Computed values

According to r²SCAN, Al2(HPO4)(H2PO4)(PO4) (space group P1) has a unit-cell volume of 269.2 Å³ and a number of formula units Z of 1.

According to MACE-MPA-0+D3(BJ) (machine-learned potential), SnGeTiO6 (space group P312) has a unit-cell volume (9 atoms) of 95.81 Å³.

According to PET-OMAD-S (machine-learned potential), SnKCsCl6 (space group F-43m, cubic) has a unit-cell volume of 1050 Å³ and a number of formula units Z of 4.

According to PET-OMat-S (machine-learned potential), TaNbP2 (space group P-6m2) has a unit-cell volume (4 atoms) of 65.20 Å³.